We ran PBEsol on monoclinic MnBiSe3 (#11) and found that its unit cell volume (10 atoms) is 230.5 Å³.
When tetragonal Bi2O3 (#129) is calculated with HSE06+D3, the unit cell volume (10 atoms) is 159.8 Å³.